[r2SCAN+rVV10] AgSe3I (Pmna): vibrational entropy (50 K) = 53.0 J/(mol K), vibrational entropy (100 K) = 110.0 J/(mol K), vibrational entropy (200 K) = 184.5 J/(mol K), vibrational entropy (298 K) = 232.0 J/(mol K), vibrational entropy (600 K) = 317.5 J/(mol K), vibrational entropy (1000 K) = 381.0 J/(mol K)
[r2SCAN] ZnAlBS4 (I-4, no. 82): vibrational entropy (50 K) = 10.5 J/(mol K), vibrational entropy (100 K) = 39.2 J/(mol K), vibrational entropy (200 K) = 101.5 J/(mol K), vibrational entropy (298 K) = 152.6 J/(mol K), vibrational entropy (600 K) = 260.4 J/(mol K), vibrational entropy (1000 K) = 346.5 J/(mol K)
[r2SCAN] CsMgH3 (cesium magnesium hydride) (R-3m, no. 166): vibrational entropy (50 K) = 15.0 J/(mol K), vibrational entropy (100 K) = 35.5 J/(mol K), vibrational entropy (200 K) = 66.0 J/(mol K), vibrational entropy (298 K) = 90.5 J/(mol K), vibrational entropy (600 K) = 152.0 J/(mol K), vibrational entropy (1000 K) = 208.0 J/(mol K)
[r2SCAN] CuCo4AlSe8 (copper cobalt aluminum selenide) (F-43m, no. 216): vibrational entropy (50 K) = 27 J/(mol K), vibrational entropy (100 K) = 112 J/(mol K), vibrational entropy (200 K) = 280 J/(mol K), vibrational entropy (298 K) = 402 J/(mol K), vibrational entropy (600 K) = 634 J/(mol K), vibrational entropy (1000 K) = 811 J/(mol K)
[r2SCAN+rVV10] BaSe3 (barium selenide) (P-421m, no. 113): vibrational entropy (50 K) = 29.6 J/(mol K), vibrational entropy (100 K) = 74.4 J/(mol K), vibrational entropy (200 K) = 134.0 J/(mol K), vibrational entropy (298 K) = 172.0 J/(mol K), vibrational entropy (600 K) = 240.4 J/(mol K), vibrational entropy (1000 K) = 291.2 J/(mol K)
[r2SCAN] Ta2V2C3 (tantalum vanadium carbide) (C2/m, no. 12): vibrational entropy (50 K) = 6.3 J/(mol K), vibrational entropy (100 K) = 30.1 J/(mol K), vibrational entropy (200 K) = 81.2 J/(mol K), vibrational entropy (298 K) = 125.3 J/(mol K), vibrational entropy (600 K) = 226.1 J/(mol K), vibrational entropy (1000 K) = 310.1 J/(mol K)
[r2SCAN] Mn-Ga-Sn compound MnGaSn (I4/mmm, no. 139): vibrational entropy (50 K) = 13.5 J/(mol K), vibrational entropy (100 K) = 42.6 J/(mol K), vibrational entropy (200 K) = 86.1 J/(mol K), vibrational entropy (298 K) = 114.3 J/(mol K), vibrational entropy (600 K) = 165.3 J/(mol K), vibrational entropy (1000 K) = 203.4 J/(mol K)
[r2SCAN] Ni2Ga3 (P-3m1): vibrational entropy (50 K) = 11.0 J/(mol K), vibrational entropy (100 K) = 47.0 J/(mol K), vibrational entropy (200 K) = 112.0 J/(mol K), vibrational entropy (298 K) = 157.0 J/(mol K), vibrational entropy (600 K) = 241.0 J/(mol K), vibrational entropy (1000 K) = 304.0 J/(mol K)